Simulation summary

## Sr2Ga3Al4Ge (P-4m2, #115)
r²SCAN results
CIELAB lightness L*: 81
CIELAB a*: 0.00
CIELAB b*: -3
CIELAB chroma C*: 3

## LiBaPd2Ge2 (P-3m1, #164)
r²SCAN results
CIELAB lightness L*: 81
CIELAB a*: -10
CIELAB b*: 14
CIELAB chroma C*: 17

## La3Si4 (Cmcm, #63)
r²SCAN results
CIELAB lightness L*: 78
CIELAB a*: 0.00
CIELAB b*: 1
CIELAB chroma C*: 1

## Ta2MoB6 (P6/mmm, #191)
r²SCAN results
CIELAB lightness L*: 86
CIELAB a*: 1
CIELAB b*: 0.00
CIELAB chroma C*: 1

## BaAg5In (I-4m2, #119)
r²SCAN results
CIELAB lightness L*: 84
CIELAB a*: 2
CIELAB b*: 6
CIELAB chroma C*: 6

## BaPd4BiAs2 (P4/mmm, #123)
r²SCAN results
CIELAB lightness L*: 78
CIELAB a*: 5
CIELAB b*: 15
CIELAB chroma C*: 16

## LaIrGeO (P4/nmm, #129)
r²SCAN results
CIELAB lightness L*: 73
CIELAB a*: 0.00
CIELAB b*: 7
CIELAB chroma C*: 7

## PdAg2Zn4 (P2/m, #10)
r²SCAN results
CIELAB lightness L*: 88
CIELAB a*: 3
CIELAB b*: 6
CIELAB chroma C*: 7